Simulation summary

r²SCAN run on Hf4Bi3 (space group I-43d) finished: shear modulus = 52.2 GPa, Young's modulus = 133 GPa, Poisson ratio = 0.28, density = 13.3 g/cm³, hydrostatic bulk modulus = 99.3 GPa, universal anisotropy index = 0.34
r²SCAN+rVV10 run on NaDySe2 (space group R-3m) finished: shear modulus = 30.3 GPa, Young's modulus = 74.2 GPa, Poisson ratio = 0.22, density = 5.70 g/cm³, hydrostatic bulk modulus = 43.9 GPa, universal anisotropy index = 0.43
r²SCAN run on ScSn2 (space group Cmcm) finished: shear modulus = 40.9 GPa, Young's modulus = 102 GPa, Poisson ratio = 0.25, density = 6.62 g/cm³, hydrostatic bulk modulus = 67.5 GPa, universal anisotropy index = 0.40
r²SCAN run on Ti5B4C3 (space group Cmmm) finished: shear modulus = 188 GPa, Young's modulus = 454 GPa
r²SCAN run on CoPd2 (space group C2/m) finished: shear modulus = 57.3 GPa, Young's modulus = 155 GPa, Poisson ratio = 0.35, density = 10.9 g/cm³, hydrostatic bulk modulus = 176 GPa, universal anisotropy index = 0.69
r²SCAN+rVV10 run on In3Te2 (space group P-3m1) finished: shear modulus = 7 GPa, Young's modulus = 18 GPa
r²SCAN run on BaCF (space group C2/m) finished: shear modulus = 13.3 GPa, Young's modulus = 36.6 GPa, Poisson ratio = 0.37, density = 4.33 g/cm³, hydrostatic bulk modulus = 46.9 GPa, universal anisotropy index = 6.7
r²SCAN+rVV10 run on Y2MgTe4 (space group Fd-3m) finished: shear modulus = 15 GPa, Young's modulus = 39 GPa